Calculated properties

With r²SCAN, we obtain for ScSbV2O8 (P2) a cell volume of 230.5 Å³ and a number of atoms in the cell of 12.

With CHGNet 0.3.0+D3(BJ) (machine-learned potential), we obtain for ZrPtS2Se2 (C2/m) a cell volume of 244.3 Å³ and a number of atoms in the cell of 12.